Task: estimate the PBE result for ScAsO4 (P2/c, monoclinic).
Answer: bulk modulus 172 GPa

Q: What does PBEsol, with HSE06's band energies give for Li2NaSb (Fm-3m, cubic) (carriers: electrons)?
A: The electron mobility from full matrix elements, along the best axis is 210 cm²/(V s), the weighted electron mobility, the mobility times the density-of-states mass to the power 3/2 is 95 cm²/(V s), the momentum relaxation time of electrons is 33 fs, the size of the Seebeck coefficient with 10¹⁸ electrons per cm³, by that model is 390 μV/K, the acoustic phonons' share of the electrons' resistance, to the nearest 5% is 0.0 % and the electrons' density-of-states mass on HSE06's bands is 0.59 mₑ.